DFT results

Crystal	Symmetry	Functional	Net magnetic moment [μB per formula unit]
Ni-Be-Al compound NiBe$_3$Al$_2$	Cmcm, #63	DFT (PBEsol)	0.00